Simulation summary

ScBiSe3 (P-1) by PBEsol -> directional harmonic mean hole mass ⟨1/m_h*⟩⁻¹ 0.396 m₀
TaTlNa2Se4 (I-42m) by PBEsol -> directional harmonic mean hole mass ⟨1/m_h*⟩⁻¹ 0.647 m₀, Voigt–Reuss–Hill shear modulus 5.66 GPa, Young's modulus (Voigt–Reuss–Hill average) 15.72 GPa, C11 40.70 GPa, C12 14.05 GPa
Cu2O (Pn-3m), +6.75% shear, axes [110] and [001] by r²SCAN -> directional harmonic mean hole mass ⟨1/m_h*⟩⁻¹ 0.412 m₀, E_strained − E_unstrained 1.260 meV atom⁻¹, shear stress σ_s 0.497 GPa; vs measured: unstrained Cu2O (Pn-3m): hole mass = 0.56 m_e
InTaOBr4 (C2), sheet, 2 layers by rVV10 -> directional harmonic mean hole mass ⟨1/m_h*⟩⁻¹ 0.426 m₀
Sn3CdCaO8 (Cm) by r²SCAN (remark: doubtful) -> directional harmonic mean hole mass ⟨1/m_h*⟩⁻¹ 3.649 m₀
ordered Sr2Sn0.5Ge0.5O4 (C2/m) by r²SCAN (remark: doubtful) -> directional harmonic mean hole mass ⟨1/m_h*⟩⁻¹ 1.506 m₀
HgBeSiGeAs4 (P2), superlattice period 2 + 2 by PBEsol -> directional harmonic mean hole mass ⟨1/m_h*⟩⁻¹ 0.107 m₀
tetragonal TiPbO3 (P4mm), +0.75% shear, axes [110] and [001] by PBEsol (remark: doubtful: it relaxed to a cell whose proportions differ from the given one's by over 8%) -> directional harmonic mean hole mass ⟨1/m_h*⟩⁻¹ 0.477 m₀, E_strained − E_unstrained 0.122 meV atom⁻¹, shear stress σ_s 0.410 GPa